Calculated properties

According to MACE-MPA-0 (machine-learned potential), Ta2Ti2Ru [I4/mmm] has a conventional cell volume of 166.6 Å³, a number of formula units Z of 2 and a volume per atom of 16.66 Å³. At the r²SCAN+rVV10 level, orthorhombic KCdCl3 (potassium cadmium trichloride) [Pnma] shows a conventional cell volume of 501.0 Å³ and a number of formula units Z of 4. At the r²SCAN+rVV10 level, rhombohedral KTiO2 [R-3m] shows a conventional cell volume (hexagonal axes) of 149.0 Å³ and a number of atoms in the cell of 12. At the r2SCAN level, ilmenite magnesium metatitanate shows a conventional cell volume (hexagonal axes, 30 atoms) of 307.0 Å³. According to PBE, Ge3Si5 [Pm] has a conventional cell volume of 344.6 Å³ and a number of atoms in the cell of 16. At the r²SCAN+D3(BJ) level, LiGaO2 [I-42d] shows a conventional cell volume of 169.0 Å³ and a number of atoms in the cell of 16. According to r2SCAN, monoclinic Li5PuO6 [C2/m] has a conventional cell volume of 224.9 Å³ and a number of atoms in the cell of 24. According to PBEsol, tetragonal NbNiRhAl3 [I4/mmm] has a conventional cell volume (Z = 4) of 331.3 Å³.